Calculated properties

compound  space group  case  functional  binding energy of one added O atom [eV]  volume that one added O atom takes up [Å³]  change of the cell's net moment with one O atom added [μB]
cubic ordered W0.25Mo0.75  Fm-3m, No. 225  O at an interstitial site (O_i)  r²SCAN  0.13  9.0  0.00